First-principles data

## Bi10O12(SeO4)3 (C2), Pb on Bi's site, site 4c at 0.24 0.5 0.82
HSE06 results
remark: further charges may be stable
ε(+2/-1) − Ev: 1.03 eV
Ec − ε(+2/-1): 2.88 eV

## CaPdGeO5 (C2/c)
r2SCAN results
bandgap (r2SCAN, SOC not included): 0.44 eV

## amorphous C85B10Si5 at 3.046 g/cm³
r2SCAN+rVV10 results
remark: a learned potential made the glass
isotropic pressure: 5.9 GPa

## RbBa4Sb3O (I4/mcm), (100) facet, outermost layer 2 Ba, subsurface Sb
r2SCAN+rVV10 results
surface energy per unit area: 0.45 J m-2

## Np2Te5 (P42/nmc)
HISS results
remark: doubtful: the k-mesh, or the interpolation on it, may be too coarse
maximum local spin moment: 3.833 Bohr magnetons

## SrPtZn2 (R-3m), on the lattice of SrPtAl2
HISS results
theoretical band gap: 0.00 eV

## La2RuAu (Amm2)
r2SCAN results
450 nm reflectance: 53 %
550 nm reflectance: 53 %
633 nm reflectance: 52 %
650 nm reflectance: 53 %

## Al3P2As (Imm2)
GFN1-xTB (tight binding) results
frequency of the lowest Γ-point optical mode (negative values denote imaginary frequencies): 87.78 cm^-1